Simulation summary

Calculations on F replacing O in rhombohedral Sr2CuO2Br (R-3m) with r2SCAN with HSE06 band edges yield a unpaired electrons (charge +1) of 0.00, a unpaired electrons (charge 0) of 1 and a unpaired electrons (charge -1) of 0.00.
With PBEsol, we obtain for tetragonal La2ZnSnBi3 (P-4m2) a bulk modulus of 56 GPa.